Calculated properties

delafossite LaCuO2 [R-3m] | DFT-r2SCAN | formation energy -2.50 eV/atom
Cu2MgSnTe4 [I-4] | HSE06 with spin–orbit coupling | undoped conductivity over relaxation time (300 K) 4.5e-05 ×10¹⁸ per Ω m s | undoped conductivity over relaxation time (600 K) 0.025 ×10¹⁸ per Ω m s | undoped conductivity over relaxation time (900 K) 0.26 ×10¹⁸ per Ω m s
Cs6WCl12 [R-3] | r2SCAN+rVV10 | mean Bader basin volume (Cs) 38.4 Å³ | mean Bader basin volume (W) 11.0 Å³ | mean Bader basin volume (Cl) 33.9 Å³
MgPtAl3 [P21/m] | DFT-r2SCAN | volume 17.7 Å³/atom
Co2TaSi2 [I4/mmm], +2.4% biaxial strain in the (100) plane | DFT-PBEsol | volume 12.7 Å³/atom
Cu2CdGeS4 [I-42m] | HSE06 with spin–orbit coupling | undoped conductivity over relaxation time (a, 900 K) 0.00032 ×10¹⁸ per Ω m s | undoped conductivity over relaxation time (c, 900 K) 0.00033 ×10¹⁸ per Ω m s
NiTeF6 [R-3] | r2SCAN+U | distance to the next valence band of its spin 0.15 eV
YCu4Co3O12 [Im-3] | r2SCAN+U | bulk modulus 210 GPa
Gd2Co7-type Th2Fe7 | DFT-r2SCAN | plasma frequency 2.71 eV | rms Fermi velocity 2.43 ×10⁵ m/s | resistivity times mean free path 18.3 ×10⁻¹⁶ Ω m² | lowest plasma frequency 2.44 eV | highest plasma frequency 2.84 eV | resistivity times mean free path along best axis 16.0 ×10⁻¹⁶ Ω m²
Ir3Si4 [R-3m] | MACE-MPA-0 (machine-learned potential) | shear modulus (Hill average) 56.90 GPa | Young's modulus (Hill average) 155.9 GPa | elastic constant C11 232.3 GPa | elastic constant C12 181.7 GPa | elastic constant C13 147.1 GPa | elastic constant C33 414.5 GPa
V3Mo2Al [P4/mmm] | DFT-r2SCAN | absorption of a small sphere in water (400 to 700 nm) 9.9 μm²/μm³ | absorption of a small sphere in water (700 to 1350 nm) 2.6 μm²/μm³
Rh2CuAl3 [P3m1] | optB88-vdW | volume 14.6 Å³/atom
Ho4S3 [R-3m], (01-15)-oriented surface | DFT-r2SCAN | work function 2.67 eV
Nd3Pt7Sb4 [C2/m] | DFT-r2SCAN | nearest neighbours (Pt–Sb) 2.59 Å | nearest neighbours (Pt–Pt) 2.82 Å | nearest neighbours (Nd–Pt) 2.97 Å
Y2MgZn4Ga3 [P-4m2] | DFT-r2SCAN | interband ε2 (0.5 eV) 61 | interband ε2 (0.75 eV) 33 | interband ε2 (1 eV) 25 | interband ε2 (1.25 eV) 21 | interband ε2 (1.5 eV) 25 | interband ε2 (2 eV) 21
NaLa2TaS5O [P1] | DFT-HSE06 | computed band gap 1.77 eV
GaSb(111)B/ZnGeO3(0001) heterojunction, coincidence cell 2 | r2SCAN+rVV10 with HSE06 band edges | valence offset (film less substrate) 3.79 eV | conduction offset (film less substrate) -0.0600 eV
LaSF(001) on a monoclinic Al2O3(100) substrate | r2SCAN+rVV10 | work of separation 0.35 J/m² | shortest distance across 2.76 Å | interface dipole -0.32 eV
Pd6ZnIn [P4/mmm] | DFT-r2SCAN | bulk modulus 166 GPa
Al8V7O24(BO3)F [P1] | DFT-HSE06 | computed band gap 2.30 eV
FrYO2 [P63/mmc] | PET-MAD-S 1.6 (machine-learned potential) | shear modulus (Hill average) 31.97 GPa | Young's modulus (Hill average) 85.95 GPa | elastic constant C11 180.4 GPa | elastic constant C12 62.64 GPa | elastic constant C13 37.93 GPa | elastic constant C33 191.1 GPa
Sr2LaMoO6 [C2/m] | r2SCAN+U (remark: without LO-TO splitting) | highest zone-center phonon frequency 750 cm-1
UHf4C5 [R-3m] | r2SCAN+rVV10 | formation energy -0.94 eV/atom
MgCu2-type LaAl2 | the RPA on the volume (on r2SCAN's orbitals) | volume by the RPA 22.75 Å³ per atom
CaInMoF6 [P-31c] | r2SCAN+U | electrons per atom (filled shells, In 5s) 1.9 | band centre from the valence band top (filled shells, In 5s) -1.34 eV | electrons per atom (filled shells, In 5p) 0.3 | band centre from the valence band top (filled shells, In 5p) -4.87 eV | electrons per atom (filled shells, Mo 4d) 3.9 | band centre from the valence band top (filled shells, Mo 4d) -2.81 eV
PtTiTe2 [P21/c] | r2SCAN+rVV10 | volume 25.1 Å³/atom
NbNiSi3 [Cmmm], +0.8% uniaxial strain along [001] | r2SCAN+rVV10 | density of states within about 0.2 eV of the Fermi level 0.464 states/eV per atom | energy relative to the unstrained cell 0.581 meV/atom | uniaxial stress, positive in tension 1.663 GPa
Sr2ZnZrSe5 [Cmc21] | r2SCAN+rVV10 | formation energy -1.75 eV/atom
PtVTe4 [C2/m] | r2SCAN+rVV10 | net magnetic moment 0.29 μB/atom
ZrTi4In3 [P4/mmm] | DFT-r2SCAN | log moment slope with log volume 2.07 | hydrostatic bulk modulus 96.5 GPa
Sc3Hf [Imm2] | DFT-r2SCAN | bulk modulus 68 GPa
Hf3Ge2(100) on a Ca4As2O(001) substrate | r2SCAN+rVV10 (remark: this method failed a lab check: work of separation) | work of separation 1.38 J/m²